Simulation summary

intermetallic Sc$_2$NiPt$_3$Ga$_2$ (#156)
functional: r²SCAN
colour CIELAB (L*): 75
colour CIELAB (a*): 3
colour CIELAB (b*): 7
colour CIELAB (C*): 7

barium platinum oxide (BaPt$_2$O$_4$) (#88)
functional: r²SCAN
volume: 14.8 Å³ per atom

ytterbium silver gold silicide (YbAgAuSi$_2$) (#119)
functional: r²SCAN
states at the Fermi level: 0.42 per eV per atom

palladium vanadium telluride (PdV$_2$Te$_4$) (#141)
functional: r2SCAN+rVV10
formation energy: -0.41 eV per atom

copper titanium telluride (Cu$_4$TiTe$_4$) (#121)
functional: r²SCAN
highest polar longitudinal frequency: 285 cm-1

As1 C1 Sc3 (#63)
functional: HSE06
volume: 17.3 Å³ per atom

Pnma SrGd2O4(001) on Fm-3m SrTe(100)
functional: r2SCAN+rVV10 with HSE06 band edges
remark: 4f levels left out
valence offset (film less substrate): -2.06 eV
conduction offset (film less substrate): 0.83 eV

intermetallic Sr$_3$Mg$_4$Pd$_4$ (#71)
functional: r²SCAN
remark: metallic, and in good metals electrons carry most of the heat
bulk over shear modulus: 2.24
longitudinal sound speed: 4.03 km/s
transverse sound speed: 2.13 km/s
mean sound speed: 2.39 km/s
Debye temperature: 248 K
minimum lattice thermal conductivity: 0.56 W/(m K)

intermetallic YZrCo$_2$ (#123)
functional: r²SCAN
bulk modulus: 100 GPa

lithium strontium bismuth antimonide (Li$_4$Sr$_4$Bi$_3$Sb) (#107)
functional: GW (G0W0@r2SCAN)
theoretical smallest direct gap: 1.485 eV

intermetallic WMoMn$_4$ (#216)
functional: r²SCAN
formation energy: 0.14 eV per atom

zinc iridium fluoride (ZnIrF$_6$) (#163)
functional: r²SCAN
shear modulus: 15.0 GPa
Young's modulus: 40.9 GPa
Poisson ratio: 0.36
density: 6.29 g/cm³
hydrostatic bulk modulus: 47.1 GPa
universal anisotropy index: 2.3

sodium lithium cobalt fluoride (Na$_3$Li$_3$CoF$_8$) (#12)
functional: r2SCAN+U
mean Bader charge (Na): 0.89 e
mean Bader charge (Li): 0.92 e
mean Bader charge (Co): 1.48 e
mean Bader charge (F): -0.86 e

bismuth magnesium titanium oxide (Bi$_2$MgTiO$_6$) (#99)
functional: r²SCAN
nearest neighbours (Ti–O): 1.77 Å
nearest neighbours (Mg–O): 1.94 Å
nearest neighbours (Bi–O): 2.31 Å

intermetallic V$_4$ReRu (#123)
functional: r²SCAN
mean Bader basin volume (V): 10.7 Å³
mean Bader basin volume (Re): 19.1 Å³
mean Bader basin volume (Ru): 18.3 Å³

Cs2SnVCl6 (Fm-3m)
functional: r2SCAN+U+rVV10
electron density of states mass: 4.9 m_e
effective density of conduction states at 300 K: 2.8e+20 per cm³
distance to the next conduction band of its spin: 0.00 eV
hole mass: 19 m_e
hole density of states mass: 20 m_e
effective density of valence states at 300 K: 2.2e+21 per cm³